With r2SCAN+U, we obtain for CuFe2(P2O7)2 [P21/c] a stiffness matrix element C11 of 147 GPa, a stiffness matrix element C12 of 41.6 GPa, a stiffness matrix element C13 of 26.0 GPa, a stiffness matrix element C22 of 114 GPa, a stiffness matrix element C23 of 21.5 GPa and a stiffness matrix element C33 of 139 GPa.

Calculations on C₈H₂₄N₂O₄S [P4₂/nmc] with r2SCAN+rVV10 yield a stiffness matrix element C11 of 29.3 GPa, a stiffness matrix element C12 of 13.0 GPa, a stiffness matrix element C13 of 14.8 GPa, a stiffness matrix element C33 of 33.5 GPa, a stiffness matrix element C44 of 6.9 GPa and a stiffness matrix element C66 of 8.6 GPa.

With r2SCAN, we obtain for ErRu₂Ge₂ [I4/mmm] a stiffness matrix element C11 of 239 GPa, a stiffness matrix element C12 of 119 GPa, a stiffness matrix element C13 of 106 GPa, a stiffness matrix element C33 of 232 GPa, a stiffness matrix element C44 of 54.4 GPa and a stiffness matrix element C66 of 93.2 GPa.

With r2SCAN+U+rVV10, we obtain for Bi2FeO(SeO3)2Cl3 [P21/m] a stiffness matrix element C46 of -0.6 GPa.

Calculations on Ca₅Sb₂As₂ [Cmce] with r2SCAN+rVV10 yield a stiffness matrix element C44 of 20.1 GPa, a stiffness matrix element C55 of 34.5 GPa and a stiffness matrix element C66 of 10.2 GPa.

With r2SCAN, we obtain for TaGa₂ [Cmcm] a stiffness matrix element C11 of 238 GPa, a stiffness matrix element C12 of 96.7 GPa, a stiffness matrix element C13 of 135 GPa, a stiffness matrix element C22 of 266 GPa, a stiffness matrix element C23 of 60.6 GPa and a stiffness matrix element C33 of 283 GPa.

With r2SCAN, we obtain for Bi₃O₄F [P2/c] a stiffness matrix element C44 of 9.8 GPa, a stiffness matrix element C55 of 22.6 GPa, a stiffness matrix element C66 of 18.9 GPa, a stiffness matrix element C15 of 0.8 GPa, a stiffness matrix element C25 of 5.9 GPa and a stiffness matrix element C35 of -8.6 GPa.

Calculations on Na₅CoH₈ [Cmmm] with r2SCAN yield a stiffness matrix element C44 of 19.1 GPa, a stiffness matrix element C55 of 15.8 GPa and a stiffness matrix element C66 of 16.8 GPa.